formula, method, remark, Kubo-Greenwood resistivity at 300 K [μΩ cm]
amorphous Mo₄₇Ti₂₀N₃₃ (at.%), r²SCAN, a learned potential made the glass, 189